Calculated properties

Cs2Mn(SO4)F3 [P21/c, no. 14]
functional: r²SCAN+U
energy above hull: 0.0 meV/atom
density: 3.94 g/cm³